compound; space group; case; functional; highest power factor over relaxation time (with a coefficient of at least 100 microvolt per K, 300 K) [×10¹⁰ W/(m K² s)]
ScInS2; R3m; electrons; HSE06+SOC; 18